First-principles data

At the r2SCAN level, Pd7SnGe2 (I4/mmm) shows an absorption of a small sphere in water (400 to 700 nm) of 19 μm²/μm³ and an absorption of a small sphere in water (700 to 1350 nm) of 5.7 μm²/μm³.